Simulation summary

Within DFT-r2SCAN, NbTa3As4 [Pmm2, #25] is found to have a volume of the conventional unit cell (8 atoms) of 139.2 Å³.

Within Stillinger-Weber (force field), Hg3Zn3Se5Te [P3m1, #156] is found to have a unit cell volume of 312.6 Å³ and a number of atoms in the cell of 12.

Within DFT-r2SCAN, Sr4BiSbO [Cmcm] is found to have a volume of the unit cell of 875.8 Å³ and a number of atoms in the cell of 28.

AgPt [P-6m2, #187] was studied in DFT-r2SCAN, where its unit cell volume equals 32.12 Å³ and its number of formula units Z equals 1.

Within optB86b-vdW, Cd3Cs2Te4 [Ibam, #72] is found to have a unit cell volume of 1364 Å³, a number of atoms in the cell of 36 and a volume per atom of 37.89 Å³.

WTa3UC5 [R3m, #160] was studied in DFT-r2SCAN, where its volume of the conventional unit cell (hexagonal axes, Z = 3) equals 347.4 Å³ and its volume per atom equals 11.58 Å³.

Lu2BaSe3 [P-3m1, #164] was studied in optB88-vdW, where its conventional cell volume equals 157.7 Å³, its number of formula units Z equals 1 and its volume per atom equals 26.29 Å³.

Within PET-OMAD-S (machine-learned potential), Bi2PdY [P4/nmm, #129] is found to have a unit cell volume of 194.0 Å³, a number of atoms in the cell of 8 and a volume per atom of 24.25 Å³.

Sn2GeSeTe2 [P3m1] was studied in SevenNet-0 (machine-learned potential), where its unit cell volume (Z = 1) equals 181.3 Å³ and its volume per atom equals 30.22 Å³.

Within DFT-PBE, GaNi2LaSi [I4mm, #107] is found to have a volume of the conventional unit cell of 172.5 Å³ and a number of atoms in the cell of 10.

Within DFT-r2SCAN, Zn6Ag2Pd [P-62m, #189] is found to have a conventional cell volume (9 atoms) of 134.9 Å³.

Within LAK, Ca2K2AsSb [P4mm, #99] is found to have a unit-cell volume of 218.7 Å³, a number of formula units Z of 1 and a volume per atom of 36.45 Å³.

Within SevenNet-0 (machine-learned potential), Ag2Au3 [P-3m1, #164] is found to have a unit cell volume of 102.5 Å³, a number of atoms in the cell of 5 and a volume per atom of 20.49 Å³.

Within MACE-MPA-0 (machine-learned potential), CuMgO2 [P4/mmm, #123] is found to have a unit cell volume (4 atoms) of 38.28 Å³ and a volume per atom of 9.570 Å³.

GeTe (germanium telluride) [F-43m, #216] was studied in PET-OMAD-S (machine-learned potential), where its unit cell volume (8 atoms) equals 288.8 Å³.

Within DFT-r2SCAN, Ta2BaAs2 [I4/mmm, #139] is found to have a volume of the unit cell (Z = 2) of 233.7 Å³.

Within DFT-PBEsol, Be2Ni3Si3 [R3m, #160] is found to have a cell volume (hexagonal axes, 24 atoms) of 273.4 Å³ and a volume per atom of 11.39 Å³.

Within LAK, Sn2Ir [Fm-3m, #225] is found to have a cell volume (Z = 4) of 264.4 Å³.

SnPtZnLi [F-43m, #216] was studied in DFT-r2SCAN, where its unit-cell volume equals 254.0 Å³, its number of atoms in the cell equals 16 and its volume per atom equals 15.87 Å³.

Within vdW-DF2, GaNiPdHf [F-43m, #216] is found to have a unit cell volume (Z = 4) of 265.3 Å³.

CdZn2Te3 [Imm2] was studied in DFT-PBE, where its cell volume V equals 379.9 Å³, its number of atoms in the cell equals 12 and its volume per atom equals 31.65 Å³.

TaTiO4 [P2/c, #13] was studied in DFT-PBEsol, where its cell volume V (Z = 2) equals 132.2 Å³.

In3Cu2Si2 [C2/m, #12] was studied in PET-MAD-S 1.6 (machine-learned potential), where its cell volume (14 atoms) equals 261.9 Å³ and its volume per atom equals 18.71 Å³.

Rb2I3BrF2 [I4mm, #107] was studied in DFT-PBEsol, where its cell volume equals 535.7 Å³ and its number of atoms in the cell equals 16.